DFT results

We ran r2SCAN on gadolinium zirconium oxide (Gd4Zr3O12) [P-1] and found that its Gd root mean square displacement (1D RMSD) at 298 K is 0.064 Å, its Zr root mean square displacement (1D RMSD) at 298 K is 0.063 Å and its O root mean square displacement (1D RMSD) at 298 K is 0.079 Å.
We ran r2SCAN+rVV10 on Al2TeSe4 [I4/m] and found that its Al root mean square displacement (1D RMSD) at 298 K is 0.105 Å, its Te root mean square displacement (1D RMSD) at 298 K is 0.110 Å and its Se root mean square displacement (1D RMSD) at 298 K is 0.103 Å.
When ZrSi2 [Pnma] is calculated with r2SCAN, the Zr root mean square displacement (1D RMSD) at 298 K is 0.059 Å and the Si root mean square displacement (1D RMSD) at 298 K is 0.072 Å.
When magnesium zinc oxide (Mg5ZnO6) [C2/m] is calculated with r2SCAN, the Mg root mean square displacement (1D RMSD) at 298 K is 0.064 Å, the Zn root mean square displacement (1D RMSD) at 298 K is 0.067 Å and the O root mean square displacement (1D RMSD) at 298 K is 0.064 Å.
We ran r2SCAN+rVV10 on GeAsTe3 [P21/m] and found that its Ge root mean square displacement (1D RMSD) at 298 K is 0.135 Å, its As root mean square displacement (1D RMSD) at 298 K is 0.140 Å and its Te root mean square displacement (1D RMSD) at 298 K is 0.117 Å.
When gallium titanium oxide (Ga2TiO5) [C2/c] is calculated with r2SCAN, the Ga root mean square displacement (1D RMSD) at 298 K is 0.070 Å, the Ti root mean square displacement (1D RMSD) at 298 K is 0.078 Å and the O root mean square displacement (1D RMSD) at 298 K is 0.076 Å.
When Ca3YAs3 [P213] is calculated with r2SCAN, the Ca root mean square displacement (1D RMSD) at 298 K is 0.098 Å, the Y root mean square displacement (1D RMSD) at 298 K is 0.093 Å and the As root mean square displacement (1D RMSD) at 298 K is 0.091 Å.
When Cd2SeS [P3m1] is calculated with r2SCAN+rVV10, the Cd root mean square displacement (1D RMSD) at 298 K is 0.144 Å, the Se root mean square displacement (1D RMSD) at 298 K is 0.131 Å and the S root mean square displacement (1D RMSD) at 298 K is 0.124 Å.